Calculated properties

Calculations on Ti3NbAl2 in P-3m1, no. 164 with r²SCAN yield a largest local moment of 0.11 μB, a volume magnetization μ0M of 0.02 T, a magnitude of the spin polarization at the Fermi level of 13 % and an energy by which FM order is favored over the best competing order of 1 meV per magnetic atom.
With r²SCAN, we obtain for TmRhBi in P-62m, no. 189 a modulus of elasticity in shear of 44.6 GPa and an E of 118 GPa.
With r²SCAN, we obtain for LiMg7Si3P in R3m a crystal density of 1.97 g/cm3 and an E_coh of 2.92 eV/atom.
With HSE, we obtain for NaHg2ScO4 in C2/m, no. 12 a calculated lowest direct bandgap of 3.85 eV.